First-principles data

| crystal | symmetry | method | result |
|---|---|---|---|
| Ag4Te2Se | C2/m | r2SCAN | unit cell volume (Z = 2) 338.7 Å³ |
| TiPdSi | Pnma | r2SCAN | unit cell volume 176.3 Å³; number of atoms in the cell 12; volume per atom 14.70 Å³ |
| Hg3Au2S4 | Pban | r2SCAN+rVV10 | unit cell volume (18 atoms) 431.1 Å³; volume per atom 23.95 Å³ |
| Cd8Zn23PtTe32 | P-42m | r2SCAN+rVV10 | unit cell volume (64 atoms) 1895 Å³ |